First-principles data

Ta2Te2Se (C2/m, monoclinic) was studied in r²SCAN+rVV10, where its exfoliation energy (E_exf) equals 23.7 meV Å⁻², its E_exf equals 83 meV per atom, its Φ_monolayer equals 4.69 eV, its out-of-plane distance between a layer's outermost nuclei equals 5.17 Å and its monolayer strain on release from the crystal equals 0.0 %. BiBaO3 (R3, rhombohedral) was studied in PBEsol, where its lowest optical phonon frequency at Γ (imaginary shown as negative) equals 89.64 1/cm. Within r²SCAN + spin-orbit coupling, n-type carriers in AlGaAg2O4 (I-4, tetragonal) (remark: The undoped crystal's own electrons and holes change the coefficient by 10 μV/K or more up to 10¹⁸ per cm³ at 900 K, and the second set's often at heavier doping and lower temperature too. Those values hang on the gap, and on giving electrons and holes the same relaxation time. r2SCAN usually makes a gap too narrow. HSE06 gives these bands a gap of 1.95 eV) is found to have a Seebeck coefficient at 900 K and a carrier concentration of 1e+18 cm⁻³ of -375 μV K⁻¹, a Seebeck coefficient at 900 K and a carrier concentration of 1e+19 cm⁻³ of -288 μV K⁻¹ and a Seebeck coefficient at 900 K and a carrier concentration of 1e+20 cm⁻³ of -122 μV K⁻¹. Within r²SCAN + spin-orbit coupling, Co2CdSe4 (Fd-3m, cubic) is found to have a VB split-off energy of 0.46 eV, a spin-orbit-induced spin splitting in the valence band of 0.00 meV, a valence-band spin-splitting constant of 0.00 eV Å, a CB spin splitting of 0.00 meV and a k-linear conduction-band spin-splitting coefficient of 0.00 eV Å. Within r2SCAN, RhBiSb (P21/c) is found to have a small-sphere absorption in water over the 400–700 nm range of 8.2 μm²/μm³ and a small-sphere absorption in water over the 700–1350 nm range of 3.3 μm²/μm³. Ca6Zn16N (Im-3m) was studied in r2SCAN, where its average volume per atom equals 17.8 Å3/atom. Within r2SCAN, Pt2PdBaSi2 (P-3m1, trigonal) is found to have a reflectance at 450 nm of 37 %, a reflectance at 550 nm of 57 %, a reflectance at 633 nm of 59 % and a reflectance at 650 nm of 60 %. Within r²SCAN+rVV10, Cr2MnGeTe6 (R3, rhombohedral) is found to have a DOS(EF) (with SOC) of 0.29 per eV per atom. Sc2SbTe (R3m, rhombohedral) was studied in r²SCAN+rVV10, where its computed SOC-corrected band gap equals 0.00 eV. Within HSE06 + spin-orbit coupling, valence-band holes in Sc2Cu2Sr3O5S2 (I4/mmm, tetragonal) is found to have a maximum S²σ/τ at room temperature of 11 ×10¹⁰ W/(m K² s), a maximum S²σ/τ at 600 K of 21 ×10¹⁰ W/(m K² s) and a maximum S²σ/τ at 900 K of 29 ×10¹⁰ W/(m K² s). Within LDA, ZrTiGe2O8 (Immm) (at 10 GPa) is found to have an average volume per atom of 9.8 Å3/atom. Within PBEsol+SOC, AlTiMg2 (P4/mmm, tetragonal) is found to have a density of states within about 0.2 eV of the Fermi energy of 0.588 states/eV per atom and an average Fermi velocity of 3.717 10⁵ m/s. Within r2SCAN, Al3NiY3Ge2 (P-62m, hexagonal) is found to have a Vzz at the Y nucleus of -1.14 ×10²¹ V/m², an Y-site field-gradient asymmetry parameter of 0.53, a Vzz at the Ni nucleus of 1.74 ×10²¹ V/m², a Ni-site field-gradient asymmetry parameter of 0.00, a magnitude of the Ni quadrupole coupling constant of 6.82 MHz and a highest ν_NQR(Ni) of 3.41 MHz. Sc3SiSe2 (C2/c) was studied in r2SCAN, where its rate of change of the top mode's frequency with pressure equals 4.8 cm-1/GPa, its Grüneisen constant of the highest-frequency vibration equals 1.15, its γ_min for phonon modes with ω ≥ 50 cm-1 equals 0.1 and its K equals 84 GPa. Within r2SCAN, Y2MgMnC (P4/mmm) is found to have a ρ × λ (worst axis) of 44.2 ×10⁻¹⁶ Ω m². Within r²SCAN+rVV10, RbCl(100) with a K2PtCl6(100) overlayer is found to have a work of separation of 0.178 J m⁻², a shortest interatomic distance across the interface of 3.34 Å and a dipole potential step across the interface of 0.322 eV.